DFT results

RuMoCl6 (space group R3, no. 146) by r2SCAN+U → total spin moment 0.00 μB/formula unit
RbRuBrCl6 (space group P1) by r2SCAN+rVV10 → net magnetic moment 0.00 μB/formula unit